DFT results

Task: estimate the SevenNet-l3i5 (machine-learned potential) result for Hf2TaNbO8 [Cmm2].
Answer: lowest zone-center optical phonon frequency (negative if imaginary) 68.15 cm⁻¹

Q: What does r²SCAN give for Y4Pt5Cu [C2/m]?
A: The main component V_zz of the EFG tensor at Cu is 4.71 ×10²¹ V/m², the η of the EFG at Cu is 0.00, the Cu quadrupolar coupling constant C_Q (absolute value) is 25.0 MHz and the highest nuclear quadrupole resonance frequency of copper is 12.5 MHz.

Q: What does r2SCAN + spin-orbit coupling give for negative charge carriers (e⁻) in BiRhSe [P2_13] (remark: The undoped crystal's own electrons and holes change the coefficient by 10 μV/K or more up to 10¹⁸ per cm³ at 300 K, up to 10²⁰ at 600 K and up to 10²⁰ at 900 K, and the second set's often at heavier doping and lower temperature too. Those values, of which some even have their sign reversed, hang on the gap, and on giving electrons and holes the same relaxation time. r2SCAN usually makes a gap too narrow. HSE06 gives these bands a gap of 0.54 eV)?
A: The highest power factor normalised by the relaxation time at 300 K is 23 ×10¹⁰ W/(m K² s), the highest power factor normalised by the relaxation time at 600 K is 61 ×10¹⁰ W/(m K² s) and the highest power factor normalised by the relaxation time at 900 K is 91 ×10¹⁰ W/(m K² s).

Task: estimate the r2SCAN+rVV10 result for tetragonal InGaP2(100) [zincblende (110)]/cubic indium phosphide (110).
Answer: separation work 1.78 J/m^2, smallest atom-to-atom distance between the two slabs 2.38 Å and interfacial dipole step Δ_dip 0.23 eV

Task: estimate the r²SCAN result for AgScSnS3 [Pnma].
Answer: distance to the convex hull 71 meV per atom, cohesive energy of the solid 4.22 eV per atom, ρ 4.51 g/cc and energy of formation including the spin-orbit interaction -1.047 eV per atom

Task: estimate the LDA result for a neutral vacant silver site (site 1 of 5) in Ag14InSn [P4/mmm] (pure-element reservoirs, 32-atom supercell) (remark: doubtful: it includes the strain energy of another functional's geometry).
Answer: formation enthalpy 1.46 eV

Task: estimate the r2SCAN+rVV10 result for KAs4O6At [P6/mmm].
Answer: distance to the convex hull 0.0 meV per atom, ρ 4.85 g/cc and energy of formation including the spin-orbit interaction -1.359 eV per atom

Q: What does PBEsol give for ordered Sr0.5Ca0.5F2 [P4/mmm] (-2% biaxial strain parallel to (001))?
A: The mean atomic volume is 14.2 A^3/atom.

Q: What does r²SCAN give for In4O5Te [C2/m]?
A: The formation energy from the elements is -1.18 eV per atom.

Task: estimate the r2SCAN with HSE06 band edges result for a magnesium-on-indium substitution in CuPt-ordered In0.5Ga0.5P (under the most favorable growth conditions for the defect).
Answer: defect formation energy of the 0 charge state for E_F at the valence band edge 1.15 eV and defect formation energy of the -1 charge state for E_F at the valence band edge 1.19 eV

Task: estimate the r²SCAN result for CaY2PtO6 [P2_1/c].
Answer: main component V_zz of the EFG tensor at Ca -2.30 ×10²¹ V/m², η of the EFG at Ca 0.79, Ca quadrupolar coupling constant C_Q (absolute value) 2.26 MHz, highest nuclear quadrupole resonance frequency of calcium 0.453 MHz, main component V_zz of the EFG tensor at Y -10.9 ×10²¹ V/m² and η of the EFG at Y 0.68

Task: estimate the r2SCAN+rVV10 result for Hg3GeO4 [P1].
Answer: ρ 8.97 g/cc, energy above the lowest-energy combination of other phases 58 meV per atom and cohesive energy of the solid 3.06 eV per atom

Task: estimate the r²SCAN result for ordered Nb0.5Ta1.5C [C2/m] (+1.5% biaxial strain parallel to (001)).
Answer: cell parameter a 10.05 Å, b-axis length 6.333 Å, length of lattice vector c 7.303 Å, ρ 12.88 g/cc, mean distance to the closest neighbouring atom 2.186 Å and minimum first-shell coordination distance d_min of Nb 2.188 Å

Task: estimate the r2SCAN with HSE06 band edges result for an arsenic-on-silicon substitution in K6Si2O7 [P2_1/c].
Answer: E_ZPL (hole capture, initial charge -1) 3.07 eV, reorganisation energy λ for hole capture by a centre of charge -1 1.51 eV, mean phonon energy of the q → q + 1 hole-capture transition with q = -1 42 meV, lower bound on the HR factor for hole capture at charge -1 35.9, ΔE_b (classical, nonradiative hole capture, q = -1) 0.40 eV and emission peak energy for radiative hole capture in charge state -1 1.56 eV

Task: estimate the r²SCAN result for CrFeNi [I4mm].
Answer: main component V_zz of the EFG tensor at Ni -7.02 ×10²¹ V/m², η of the EFG at Ni 0.00, Ni quadrupolar coupling constant C_Q (absolute value) 27.5 MHz and highest nuclear quadrupole resonance frequency of nickel 13.7 MHz

Q: What does r²SCAN give for Gd15TiSi8O40 [P1]?
A: The formation energy from the elements is -3.53 eV per atom.

Q: What does HSE06 give for ordered AgBr0.5I0.5 [P4/mmm] (cell parameters taken from Na2BrI)?
A: The calculated minimum direct band gap is 3.094 eV.

Q: What does PET-OMat-S (machine-learned potential) give for a chlorine-on-tellurium substitution in Ga2S2Te [I4_1md] (substitution level 1/6)?
A: The ΔE_sub is -0.33 eV.

Task: estimate the r2SCAN+rVV10 result for Ge5Te6 [C2/m].
Answer: formation energy from the elements -0.01 eV per atom

Q: What does r²SCAN give for V3Ru4Ga [Pmmm]?
A: The absorption cross section per unit volume of a small sphere in water from 400 to 700 nm is 7.0 μm²/μm³ and the absorption cross section per unit volume of a small sphere in water from 700 to 1350 nm is 2.6 μm²/μm³.

Q: What does PBEsol give for V5Si3 [I4/mcm]?
A: The spin moment at the V site is 0.00 Bohr magnetons.

Task: estimate the r²SCAN result for Ir2ZnIn2 [C2/c].
Answer: average Ir Bader charge -1.00 e, average Zn Bader charge 0.41 e and average In Bader charge 0.79 e

Task: estimate the r2SCAN with HSE06 band edges result for a native titanium interstitial in 6H-BaTiO3 (remark: further charges may be stable; The perfect crystal gains by a distortion that a defect or a carrier set off in another calculation, so it is probably unstable at 0 K, and these numbers are for the undistorted form).
Answer: E_ZPL (hole capture, initial charge +3) 2.46 eV, reorganisation energy λ for hole capture by a centre of charge +3 0.59 eV, mean phonon energy of the q → q + 1 hole-capture transition with q = +3 69 meV, lower bound on the HR factor for hole capture at charge +3 8.5, ΔE_b (classical, nonradiative hole capture, q = +3) 1.49 eV and emission peak energy for radiative hole capture in charge state +3 1.87 eV

Q: What does r2SCAN+rVV10 give for tetragonal Sr2Nb5O9(001)/CrB-type tantalum monoboride (010)?
A: The separation work is 2.62 J/m^2, the shortest nearest-neighbour distance across the interface is 2.18 Å and the contact potential is -1.71 eV.

Task: estimate the r2SCAN+rVV10 result for TlSr5I5 [C2/m].
Answer: distance to the convex hull 1 meV per atom, cohesive energy of the solid 3.20 eV per atom, ρ 4.50 g/cc and energy of formation including the spin-orbit interaction -1.444 eV per atom

Task: estimate the r2SCAN+rVV10 result for YbIn2Se4 [Cccm].
Answer: Se a-axis RMS displacement at 298 K 0.114 Å, √⟨u_b²⟩ of Se at 298 K 0.121 Å and rms thermal displacement of Se atoms parallel to c at 298 K 0.107 Å

Task: estimate the r²SCAN result for ZrPd6Cu [P4/mmm].
Answer: bulk modulus B_0 179 GPa

Task: estimate the r2SCAN+rVV10 result for the C12H12CdI2N6(0 0 1) surface [P-1] (H-terminated, with CN beneath, from the bulk band edges).
Answer: surface ionization potential (IP) 5.41 eV

Task: estimate the r²SCAN result for Y2Au4ZnSi3 [P-4m2].
Answer: interband ε_2 at 0.5 eV 74, interband ε_2 at 0.75 eV 39, interband ε_2 at 1 eV 22, interband ε_2 at 1.25 eV 17, interband ε_2 at 1.5 eV 13 and interband ε_2 at 2 eV 13

Task: estimate the HSE06 result for a hydrogen interstitial in CsSbPo2 [P2_1/c].
Answer: (-/+) charge transition level above the VBM 0.52 eV and (-/+) charge transition level below the CBM 0.23 eV

Task: estimate the HSE06 + spin-orbit coupling result for negative charge carriers (e⁻) in InSbS [C2/m].
Answer: Seebeck coefficient S at T = 300 K and doping concentration 1e+18 cm⁻³ -348 μV/K, Seebeck coefficient S at T = 300 K and doping concentration 1e+19 cm⁻³ -164 μV/K and Seebeck coefficient S at T = 300 K and doping concentration 1e+20 cm⁻³ -50 μV/K

Q: What does r²SCAN give for YbAl2S4 [Cccm] (at T = 600 K)?
A: The v_median of heat carriers along the axis of smallest κ is 1.7 km s⁻¹ and the median relaxation time of heat-carrying phonons along the lowest-κ direction is 6.1 ps.